ZnBr2 in I4_1/acd
functional: DFT-r2SCAN
unit-cell volume: 2999 Å³
number of atoms in the cell: 96

AgNiIn4 in I422
functional: DFT-PBE
conventional cell volume (Z = 2): 255.4 Å³
volume per atom: 21.29 Å³

ordered Sn0.2Si0.8C in R3m
functional: DFT-PBEsol
conventional cell volume (hexagonal axes): 342.0 Å³
number of atoms in the cell: 30

AuBi in P63/mmc
functional: HSEsol
cell volume: 98.86 Å³
number of formula units Z: 2

rhombohedral perovskite LaAlO3
functional: DFT-r2SCAN
unit-cell volume (hexagonal axes): 327.2 Å³
number of atoms in the cell: 30

Pt2Te2SeS in Pm
functional: DFT (LDA)
remark: doubtful: it relaxed to a cell whose proportions differ from the given one's by over 8%
unit-cell volume (6 atoms): 125.1 Å³

SnSi2O6 in C222
functional: DFT-PBEsol
cell volume: 294.2 Å³
number of atoms in the cell: 18
volume per atom: 16.35 Å³

NaYIn2Br6 in P2_1/c
functional: DFT-PBE
unit-cell volume: 690.8 Å³
number of formula units Z: 2

YSn3Sb4 in Pm-3m
functional: AM05
unit cell volume (Z = 1): 234.6 Å³

CaPbSO6 in P312
functional: DFT (LDA)
unit-cell volume: 106.9 Å³
number of formula units Z: 1

Ge3Nb3N4O6 in Amm2
functional: DFT-r2SCAN
conventional cell volume (Z = 2): 374.5 Å³
volume per atom: 11.70 Å³

FeZn11Ga2 in C2/m
functional: DFT-PBE
cell volume (28 atoms): 421.7 Å³
volume per atom: 15.06 Å³

Li2HgGeO4 in Pmn2_1
functional: DFT-HSE06
unit cell volume: 190.9 Å³
number of atoms in the cell: 16

VBeSi in Pnma
functional: DFT-r2SCAN
unit cell volume: 131.5 Å³
number of atoms in the cell: 12

ZrNi2P2 in I4/mmm
functional: DFT-r2SCAN
unit cell volume: 129.0 Å³
number of atoms in the cell: 10

CdTiWO6 in P312
functional: r2SCAN+rVV10
unit cell volume (9 atoms): 107.3 Å³

ordered Mg0.25Zn0.75S0.5Se0.5 in Amm2
functional: DFT-r2SCAN
cell volume V: 350.5 Å³
number of atoms in the cell: 16

Zn15PtTe16 in I-42m
functional: r2SCAN+rVV10
volume of the unit cell: 1787 Å³
number of formula units Z: 2

AuV3O6 in P2_1/c
functional: r2SCAN+U
unit-cell volume (80 atoms): 905.6 Å³
volume per atom: 11.32 Å³

Ba2Ag2CoO2Se2 in I4/mmm
functional: DFT-PBEsol
volume of the unit cell: 341.9 Å³
number of formula units Z: 2
volume per atom: 18.99 Å³

MnNiBr4 in P4/nbm
functional: vdW-DF2
volume of the conventional unit cell: 312.8 Å³
number of formula units Z: 2

ScTa2Ga4 in I4/mmm
functional: DFT-r2SCAN
volume of the unit cell: 239.4 Å³
number of formula units Z: 2

Au2HgGeTe4 in I-42m
functional: DFT-PBEsol
unit cell volume (16 atoms): 495.7 Å³

B2 CuTi in Pm-3m
functional: DFT-r2SCAN
conventional cell volume: 28.81 Å³
number of atoms in the cell: 2